Calculated properties

* Sn(NH3)BrCl (P1): rev-vdW-DF2 magnetic moment 0.00 μB per atom
* rhodochrosite (manganous carbonate): AM05 (remark: in its own antiferromagnetic order) magnetic moment 0.00 μB per atom
* CrTa (P6<sub>3</sub>/mmc, no. 194): r²SCAN magnetic moment 0.01 μB per atom
* Co<sub>2</sub>PdPt<sub>2</sub>Mn (P4mm, no. 99): r²SCAN+rVV10 magnetic moment 1.50 μB per atom
* V<sub>4</sub>CH<sub>3</sub> (R-3m, no. 166): r²SCAN magnetic moment 0.13 μB per atom
* W<sub>2</sub>SnZrN<sub>6</sub> (P-3, no. 147): r²SCAN+rVV10 magnetic moment 0.00 μB per atom
* Ti<sub>3</sub>Bi<sub>3</sub>O<sub>11</sub> (Pn-3, no. 201): r²SCAN magnetic moment 0.00 μB per atom
* ZnBeC<sub>8</sub>O<sub>8</sub>N<sub>12</sub>H<sub>20</sub>Cl<sub>4</sub> (P-1, no. 2): HSE06+D3 magnetic moment 0.00 μB per atom